According to DFT-r2SCAN, Cd5MgSSe5 in No. 156 has a calculated VBM–CBM gap of 1.3 eV.
According to DFT-r2SCAN, Ba2AuScO6 in R-3m has a calculated VBM–CBM gap of 2.4 eV.
At the DFT-HSE06 level, GdHBrCl in P-3m1 shows a calculated VBM–CBM gap of 4.9 eV.
According to DFT-HSE06, InGaWO6 in No. 163 has a calculated VBM–CBM gap of 4.1 eV.
At the DFT-HSE06 level, C7H5CuN6S in No. 14 shows a calculated VBM–CBM gap of 1.7 eV.
At the DFT-r2SCAN level, Sr4Y4Mn2Fe3Zr3O24 in No. 14 shows a calculated VBM–CBM gap of 0.0 eV.
According to DD-r²SCANH, Na2CdSnS3Se in Cm has a calculated VBM–CBM gap of 3.1 eV.
According to DFT-r2SCAN, the (100) surface of RbAuS2 in Cmcm (8.5 Å film) has a calculated VBM–CBM gap of 0.5 eV.
At the OFR2 level, Nb3Au2 in No. 139 shows a calculated VBM–CBM gap of 0.0 eV.
According to DFT-HSE06, Ba4RhAsBrCl in No. 10 (ε_[010] = +2%, uniaxial) has a calculated VBM–CBM gap of 1.2 eV.
At the DFT-PBEsol level, GaAlB2Sb4 in Amm2 shows a calculated VBM–CBM gap of 0.0 eV.
According to DFT-HSE06, Cs2SnO12H6 in P-3 has a calculated VBM–CBM gap of 4.9 eV.
According to DFT-HSE06, ScRuNOF6 in No. 46 has a calculated VBM–CBM gap of 4.1 eV.
According to DFT-HSE06, Ta2CrRu in No. 225 has a calculated VBM–CBM gap of 0.0 eV.
At the DFT-HSE06 level, ScNiAl in No. 189 shows a calculated VBM–CBM gap of 0.0 eV.
At the DFT-HSE06 level, SmCuPb in P63/mmc (remark: 4f levels left out) shows a calculated VBM–CBM gap of 0.0 eV.